| Compound | Space group | Theory | Electron large-polaron effective mass [m₀] | m_pol* (large hole polaron) [m₀] |
|---|---|---|---|---|
| trigonal BiGeSbO₆ | P312 | r2SCAN, with polar phonons by Feynman's polaron | 0.620 | 0.999 |
| orthorhombic gold(I) sulfate (Au₂SO₄) | C222 | PBE, with polar phonons by Feynman's polaron | 1.017 | 1.178 |